crystal  space group  method  result
W2Ru5Ir  Amm2, no. 38  r2SCAN  cell volume V (16 atoms) 225.6 Å³
Sr2Cu(HSeO3)2(SeO3)2  P-1, no. 2  r²SCAN+rVV10  cell volume V 291.3 Å³; number of formula units Z 1